DFT results

With r2SCAN, we obtain for Bi2Ru2O7 (bismuth ruthenate) (Fd-3m) a unit-cell volume of 1104 Å³ and a number of formula units Z of 8.
With r2SCAN, we obtain for GeLa2O8SiTl2 (P21) a unit-cell volume of 416.6 Å³ and a number of formula units Z of 2.